Ge$_3$Ir$_2$Pt$_2$Si (space group No. 6) was studied in PBEsol, where its unit cell volume equals 123.6 Å³, its number of atoms in the cell equals 8 and its volume per atom equals 15.46 Å³. Within MACE-MPA-0 (machine-learned potential), NaBiTi2O6 (space group R3) is found to have a unit cell volume (hexagonal axes) of 363.4 Å³ and a number of atoms in the cell of 30. Within PET-OMat-S (machine-learned potential), Ga (space group Cmce) is found to have a unit cell volume (8 atoms) of 162.1 Å³ and a volume per atom of 20.27 Å³. EuLiPSe$_4$ (space group No. 40) was studied in B3LYP, where its unit cell volume equals 844.8 Å³ and its number of formula units Z equals 4. Bi2VTe5 (space group Pm) was studied in r2SCAN+rVV10, where its unit cell volume (16 atoms) equals 512.3 Å³. Hf$_3$O$_8$Si (space group No. 215) was studied in r2SCAN, where its unit cell volume equals 124.9 Å³, its number of atoms in the cell equals 12 and its volume per atom equals 10.41 Å³. Within r2SCAN, Hf$_4$N$_{18}$Si$_6$Ta$_5$ (space group No. 12) is found to have a unit cell volume (66 atoms) of 722.0 Å³. AgAlSSe (space group Pm) was studied in rVV10, where its unit cell volume (8 atoms) equals 186.2 Å³. Within optB88-vdW, O$_6$RuSr$_2$Ti (space group No. 123) is found to have a unit cell volume (Z = 1) of 122.1 Å³. Within HSE12, C15 Pt$_2$Pu is found to have a unit cell volume (24 atoms) of 451.5 Å³. AgAlMg$_2$Te$_4$ (space group No. 121) was studied in PBEsol, where its unit cell volume (16 atoms) equals 504.5 Å³. Within r2SCAN, CoNiGeSi (space group Pmm2) is found to have a unit cell volume (Z = 1) of 47.44 Å³. AlTaO$_4$ (aluminum tantalate) (space group No. 115) was studied in MACE-MPA-0 (machine-learned potential), where its unit cell volume (6 atoms) equals 61.09 Å³. GaRuY$_2$ (space group No. 123) was studied in r2SCAN, where its unit cell volume equals 85.12 Å³ and its number of formula units Z equals 1. Within r2SCAN+D3(BJ), MoReS$_4$ (space group No. 9) is found to have a unit cell volume (24 atoms) of 425.3 Å³ and a volume per atom of 17.72 Å³. Within HSE06+D3(BJ), Nb2O5 (space group Pmmn) is found to have a unit cell volume (Z = 2) of 191.4 Å³. Within r2SCAN-L, cubic trivanadium silicide is found to have a unit cell volume of 102.9 Å³ and a number of formula units Z of 2. Within PBEsol, IrPt (space group No. 123) is found to have a unit cell volume of 29.08 Å³ and a number of atoms in the cell of 2. MoZrCN (space group P4/mmm) was studied in PBE, where its unit cell volume (Z = 1) equals 45.25 Å³. Within HSE06, In$_2$S$_3$ (indium sulfide) (space group No. 44) is found to have a unit cell volume of 273.0 Å³ and a number of formula units Z of 2. Cd$_5$O$_8$SnZn (space group No. 71) was studied in r2SCAN, where its unit cell volume equals 401.6 Å³ and its number of atoms in the cell equals 30. Within rVV10, WVSTe3 (space group P3m1) is found to have a unit cell volume of 145.6 Å³, a number of formula units Z of 1 and a volume per atom of 24.27 Å³. Within PBEsol, HgK$_4$P$_2$ (space group No. 166) is found to have a unit cell volume (hexagonal axes, 21 atoms) of 732.4 Å³. Co$_2$W (space group No. 227) was studied in LDA (remark: doubtful), where its unit cell volume equals 273.0 Å³ and its number of formula units Z equals 8. LaSe$_2$Tl (space group No. 227) was studied in r2SCAN+rVV10, where its unit cell volume equals 2019 Å³ and its number of atoms in the cell equals 64. CdCs$_4$O$_4$Zn (space group No. 23) was studied in r2SCAN, where its unit cell volume equals 465.2 Å³ and its number of formula units Z equals 2. Cs2CuIrBr6 (space group Fm-3m) was studied in r2SCAN, where its unit cell volume (40 atoms) equals 1153 Å³. KNa$_2$PS$_4$ (space group No. 121) was studied in MACE-MPA-0 (machine-learned potential), where its unit cell volume equals 410.8 Å³ and its number of formula units Z equals 2. Within r2SCAN, Hf$_2$La$_2$O$_5$Se$_2$ (space group No. 139) is found to have a unit cell volume of 408.8 Å³ and a number of atoms in the cell of 22. SrOs2O6 (space group P-31m) was studied in r2SCAN, where its unit cell volume (Z = 1) equals 125.0 Å³. Within r2SCAN+rVV10, HgCd3As2Br2 (space group P2/m) is found to have a unit cell volume of 228.0 Å³ and a number of atoms in the cell of 8. Ag$_2$In$_4$Y$_3$ (space group No. 12) was studied in r2SCAN, where its unit cell volume equals 435.8 Å³ and its number of formula units Z equals 2.